First-principles data

tetragonal Al1 Pd1 Si2 Y1 (space group I-4m2)
functional: r2SCAN+rVV10
unit-cell volume (Z = 2): 168.6 Å³

orthorhombic Ge4 La3 Ni2 Pt2 (space group Immm)
functional: r²SCAN
unit-cell volume (22 atoms): 446.8 Å³

orthorhombic Si7 Sn3 (space group Imm2)
functional: LDA
volume of the unit cell: 471.6 Å³
number of formula units Z: 2
volume per atom: 23.58 Å³

YSn3As4 (space group R-3m)
functional: r²SCAN
unit cell volume (hexagonal axes): 583.2 Å³
number of atoms in the cell: 24
volume per atom: 24.30 Å³

Cu2Au7Zn3 (space group P-62m)
functional: LDA
volume of the conventional unit cell: 181.4 Å³
number of formula units Z: 1

CaSc2ZrO6 (space group R-3)
functional: r²SCAN
unit cell volume (hexagonal axes, Z = 3): 402.4 Å³
volume per atom: 13.41 Å³

Pb2HfTiO6 (space group Fm-3m)
functional: r²SCAN
cell volume V (40 atoms): 523.7 Å³

monoclinic Ge4 S3 Se1 Sn4 Te4 (space group Pm)
functional: PET-OMAD-S (machine-learned potential)
unit-cell volume: 404.9 Å³
number of atoms in the cell: 16
volume per atom: 25.31 Å³

monoclinic C1 Ge2 Si1 (space group Cm)
functional: r²SCAN
unit-cell volume: 259.9 Å³
number of formula units Z: 4

vacancy-ordered double perovskite cesium hexachloroplumbate(IV) (space group Fm-3m)
functional: GGA-PBE
unit-cell volume: 1279 Å³
number of formula units Z: 4

cubic perovskite barium titanate
functional: vdW-DF2
volume of the unit cell (Z = 1): 68.30 Å³
volume per atom: 13.66 Å³

Ag5InSn2 (space group Pmm2)
functional: GGA-PBE
unit cell volume: 165.3 Å³
number of formula units Z: 1
volume per atom: 20.67 Å³